NiBrF₂ [R-3m, rhombohedral] by r²SCAN+U+rVV10 -> site moments (Ni) 1.75 μB, site moments (F) 0.10 μB
SrCa₂Au [Pnma, orthorhombic] by r2SCAN -> site moments (Sr) 0.04 μB
Sr₂LaIrO₆ [P2₁/c, monoclinic] by r2SCAN -> site moments (Ir) 0.88 μB
K₄VP₂S₉ [Pna2₁, orthorhombic] by r²SCAN+rVV10 -> site moments (V) 0.90 μB
Na₂CrF₅ [C2/c, monoclinic] by r²SCAN+U -> site moments (Cr) 2.40 μB
CoNi2RhIr [P21/m] by r2SCAN -> site moments (Co) 2.13 μB, site moments (Rh) 0.60 μB, site moments (Ir) 0.54 μB
MnNi₃Zn₂ [P4/mmm, tetragonal] by r2SCAN -> site moments (Mn) 3.66 μB
Rb₅Ce₂Br₁₂ [C2/m, monoclinic] by r²SCAN+U -> site moments (Ce) 0.64 μB
Fe₂MnGa [Immm, orthorhombic] by r2SCAN -> site moments (Fe) 2.75 μB, site moments (Mn) 3.32 μB, site moments (Ga) -0.13 μB
Ba₄Cu₆F₁₉ [I23, cubic] by r2SCAN -> site moments (Cu) 0.66 μB
MnV₃S₈ [P6₃mc, hexagonal] by r2SCAN -> site moments (Mn) 3.12 μB, site moments (V) 1.13 μB
Ti₆FeGa₂ [P-62m, hexagonal] by r2SCAN -> site moments (Fe) -0.77 μB
CrPd14As [Amm2] by r2SCAN -> site moments (Cr) 3.27 μB, site moments (As) -0.04 μB
Fe4Rh5Pd2 [C2/m] by r2SCAN -> site moments (Pd) 0.38 μB
TaMnSi [Pnma] by r2SCAN -> site moments (Ta) -0.13 μB, site moments (Mn) 2.24 μB, site moments (Si) -0.05 μB
Na₂CeCrSe₄ [P2/m, monoclinic] by r2SCAN -> site moments (Ce) 0.84 μB, site moments (Cr) 3.22 μB